| Crystal | Space group | Method | Result |
|---|---|---|---|
| OsPaPO | P4/nmm, no. 129 | r2SCAN | electric field gradient (EFG) V<sub>zz</sub> at phosphorus nuclei -3.52 ×10²¹ V/m²; asymmetry parameter of the electric field gradient at P 0.00; electric field gradient (EFG) V<sub>zz</sub> at oxygen nuclei -0.23 ×10²¹ V/m²; asymmetry parameter of the electric field gradient at O 0.00; size of the O NMR quadrupolar coupling C<sub>Q</sub> 0.143 MHz; highest pure quadrupole resonance frequency of oxygen 0.043 MHz |
| Mg2ScCr3S8 | R-3m | r2SCAN | electric field gradient (EFG) V<sub>zz</sub> at magnesium nuclei -0.128 ×10²¹ V/m²; asymmetry parameter of the electric field gradient at Mg 0.00; size of the Mg NMR quadrupolar coupling C<sub>Q</sub> 0.614 MHz; highest pure quadrupole resonance frequency of magnesium 0.184 MHz; electric field gradient (EFG) V<sub>zz</sub> at scandium nuclei -1.05 ×10²¹ V/m²; asymmetry parameter of the electric field gradient at Sc 0.00 |
| AgMgBa | P-62m, no. 189 | r2SCAN | electric field gradient (EFG) V<sub>zz</sub> at barium nuclei 4.68 ×10²¹ V/m²; asymmetry parameter of the electric field gradient at Ba 0.31; size of the Ba NMR quadrupolar coupling C<sub>Q</sub> 26.7 MHz; highest pure quadrupole resonance frequency of barium 13.6 MHz; electric field gradient (EFG) V<sub>zz</sub> at magnesium nuclei 0.65 ×10²¹ V/m²; asymmetry parameter of the electric field gradient at Mg 0.91 |
| SrTeCl<sub>6</sub> | R-3, no. 148 | r2SCAN+rVV10 | electric field gradient (EFG) V<sub>zz</sub> at chlorine nuclei 17.2 ×10²¹ V/m²; asymmetry parameter of the electric field gradient at Cl 0.18; size of the Cl NMR quadrupolar coupling C<sub>Q</sub> 34.0 MHz; highest pure quadrupole resonance frequency of chlorine 17.1 MHz |
| Ir<sub>5</sub>NiHf<sub>6</sub> | Immm, no. 71 | r2SCAN | electric field gradient (EFG) V<sub>zz</sub> at nickel nuclei -1.27 ×10²¹ V/m²; asymmetry parameter of the electric field gradient at Ni 0.21; size of the Ni NMR quadrupolar coupling C<sub>Q</sub> 4.97 MHz; highest pure quadrupole resonance frequency of nickel 2.50 MHz |
| Ir<sub>5</sub>WSc<sub>2</sub>B<sub>2</sub> | P4/mbm, no. 127 | r2SCAN | electric field gradient (EFG) V<sub>zz</sub> at boron nuclei -0.56 ×10²¹ V/m²; size of the B NMR quadrupolar coupling C<sub>Q</sub> 0.550 MHz; highest pure quadrupole resonance frequency of boron 0.275 MHz |
| NbTaO<sub>4</sub> | I4<sub>1</sub>md, no. 109 | r2SCAN | electric field gradient (EFG) V<sub>zz</sub> at tantalum nuclei 9.21 ×10²¹ V/m²; asymmetry parameter of the electric field gradient at Ta 0.44; size of the Ta NMR quadrupolar coupling C<sub>Q</sub> 706 MHz; highest pure quadrupole resonance frequency of tantalum 148 MHz; electric field gradient (EFG) V<sub>zz</sub> at niobium nuclei -2.05 ×10²¹ V/m²; asymmetry parameter of the electric field gradient at Nb 0.42 |
| GaZn<sub>5</sub>Ir<sub>4</sub> | C2/m, no. 12 | r2SCAN | electric field gradient (EFG) V<sub>zz</sub> at gallium nuclei 6.85 ×10²¹ V/m²; asymmetry parameter of the electric field gradient at Ga 0.01; size of the Ga NMR quadrupolar coupling C<sub>Q</sub> 28.3 MHz; highest pure quadrupole resonance frequency of gallium 14.2 MHz |
| Mo<sub>2</sub>AcRbO<sub>8</sub> | P4/nnc, no. 126 | r2SCAN | electric field gradient (EFG) V<sub>zz</sub> at molybdenum nuclei -4.89 ×10²¹ V/m²; asymmetry parameter of the electric field gradient at Mo 0.00; size of the Mo NMR quadrupolar coupling C<sub>Q</sub> 2.60 MHz; highest pure quadrupole resonance frequency of molybdenum 0.781 MHz; electric field gradient (EFG) V<sub>zz</sub> at oxygen nuclei 2.28 ×10²¹ V/m²; asymmetry parameter of the electric field gradient at O 0.82 |
| SnLa<sub>3</sub>Ge | Fmmm, no. 69 | r2SCAN | electric field gradient (EFG) V<sub>zz</sub> at tin nuclei 10.6 ×10²¹ V/m²; asymmetry parameter of the electric field gradient at Sn 0.62; electric field gradient (EFG) V<sub>zz</sub> at germanium nuclei 5.74 ×10²¹ V/m²; asymmetry parameter of the electric field gradient at Ge 0.52; size of the Ge NMR quadrupolar coupling C<sub>Q</sub> 27.2 MHz; highest pure quadrupole resonance frequency of germanium 4.44 MHz |
| Zr4CoZn | P4/mcc | r2SCAN | electric field gradient (EFG) V<sub>zz</sub> at zirconium nuclei 6.85 ×10²¹ V/m²; asymmetry parameter of the electric field gradient at Zr 0.82; size of the Zr NMR quadrupolar coupling C<sub>Q</sub> 29.2 MHz; highest pure quadrupole resonance frequency of zirconium 7.95 MHz; electric field gradient (EFG) V<sub>zz</sub> at cobalt nuclei -2.21 ×10²¹ V/m²; asymmetry parameter of the electric field gradient at Co 0.00 |
| PtPd<sub>4</sub>CrP | P4/mmm, no. 123 | r2SCAN | electric field gradient (EFG) V<sub>zz</sub> at chromium nuclei -1.13 ×10²¹ V/m²; asymmetry parameter of the electric field gradient at Cr 0.00; size of the Cr NMR quadrupolar coupling C<sub>Q</sub> 4.10 MHz; highest pure quadrupole resonance frequency of chromium 2.05 MHz; electric field gradient (EFG) V<sub>zz</sub> at phosphorus nuclei 1.28 ×10²¹ V/m²; asymmetry parameter of the electric field gradient at P 0.00 |